Computed values

r2SCAN predicts that NaCaLaH6 in P3 (T = 300 K) has a 3rd-order/2nd-order force ratio in percent for thermal displacements with classical statistics of 21, a four-phonon share of heat-carrying phonon scattering in per cent of 17 and a coherences' conductivity κC as a percentage of total lattice thermal conductivity of 12.
r2SCAN predicts that Ag2CuF6 in P2_1/c (T = 300 K) has a 3rd-order/2nd-order force ratio in percent for thermal displacements with classical statistics of 25, a four-phonon share of heat-carrying phonon scattering in per cent of 15 and a coherences' conductivity κC as a percentage of total lattice thermal conductivity of 31.
r2SCAN gives TiRhSn in Cm (at 300 K) a 3rd-order/2nd-order force ratio in percent for thermal displacements with classical statistics of 15, a four-phonon share of heat-carrying phonon scattering in per cent of 4 and a coherences' conductivity κC as a percentage of total lattice thermal conductivity of 1.
r2SCAN predicts that In2TiO5 in Cmcm (T = 300 K) has a 3rd-order/2nd-order force ratio in percent for thermal displacements with classical statistics of 15, a four-phonon share of heat-carrying phonon scattering in per cent of 8 and a coherences' conductivity κC as a percentage of total lattice thermal conductivity of 9.
r2SCAN predicts that SrGaAsO in P63mc (at 600 K) has a 3rd-order/2nd-order force ratio in percent for thermal displacements with classical statistics of 27, a four-phonon share of heat-carrying phonon scattering in per cent of 16 and a coherences' conductivity κC as a percentage of total lattice thermal conductivity of 2.
r²SCAN+U predicts that MgNiW2O8 in P1 (at 300 K) has a 3rd-order/2nd-order force ratio in percent for thermal displacements with classical statistics of 13, a four-phonon share of heat-carrying phonon scattering in per cent of 5 and a coherences' conductivity κC as a percentage of total lattice thermal conductivity of 5.
r²SCAN+rVV10 gives PbHfS3 in Pnma (at 300 K) a 3rd-order/2nd-order force ratio in percent for thermal displacements with classical statistics of 17, a four-phonon share of heat-carrying phonon scattering in per cent of 11 and a coherences' conductivity κC as a percentage of total lattice thermal conductivity of 9.
r²SCAN+rVV10 predicts that AlSiAsS in P3m1 (T = 300 K) has a 3rd-order/2nd-order force ratio in percent for thermal displacements with classical statistics of 16, a four-phonon share of heat-carrying phonon scattering in per cent of 7 and a coherences' conductivity κC as a percentage of total lattice thermal conductivity of 0.00.
r2SCAN predicts that K2Zr(BO3)2 in R-3m (at 600 K) has a 3rd-order/2nd-order force ratio in percent for thermal displacements with classical statistics of 21, a four-phonon share of heat-carrying phonon scattering in per cent of 39 and a coherences' conductivity κC as a percentage of total lattice thermal conductivity of 29.
r2SCAN predicts that half-Heusler ZrNiGe in F-43m (at 300 K) has a 3rd-order/2nd-order force ratio in percent for thermal displacements with classical statistics of 12, a four-phonon share of heat-carrying phonon scattering in per cent of 6 and a coherences' conductivity κC as a percentage of total lattice thermal conductivity of 0.00.
r²SCAN+U gives CoPtO2 delafossite (T = 600 K) a 3rd-order/2nd-order force ratio in percent for thermal displacements with classical statistics of 16, a four-phonon share of heat-carrying phonon scattering in per cent of 13 and a coherences' conductivity κC as a percentage of total lattice thermal conductivity of 0.00.
r2SCAN gives ZnPtF6 in P-31c (at 600 K) a 3rd-order/2nd-order force ratio in percent for thermal displacements with classical statistics of 24, a four-phonon share of heat-carrying phonon scattering in per cent of 16 and a coherences' conductivity κC as a percentage of total lattice thermal conductivity of 19.
r2SCAN predicts that Y3ScS6 in R-3 (T = 600 K) has a 3rd-order/2nd-order force ratio in percent for thermal displacements with classical statistics of 25, a four-phonon share of heat-carrying phonon scattering in per cent of 9 and a coherences' conductivity κC as a percentage of total lattice thermal conductivity of 15.
r²SCAN+rVV10 gives AgBiO2 in P2_1/m (T = 600 K) a 3rd-order/2nd-order force ratio in percent for thermal displacements with classical statistics of 26, a four-phonon share of heat-carrying phonon scattering in per cent of 19 and a coherences' conductivity κC as a percentage of total lattice thermal conductivity of 17.
r2SCAN gives Y5Ru2O12 in C2/m (T = 600 K) a 3rd-order/2nd-order force ratio in percent for thermal displacements with classical statistics of 20, a four-phonon share of heat-carrying phonon scattering in per cent of 6 and a coherences' conductivity κC as a percentage of total lattice thermal conductivity of 13.
r2SCAN gives Rb2Ti6O13 in C2/m (at 600 K) a 3rd-order/2nd-order force ratio in percent for thermal displacements with classical statistics of 20, a four-phonon share of heat-carrying phonon scattering in per cent of 13 and a coherences' conductivity κC as a percentage of total lattice thermal conductivity of 37.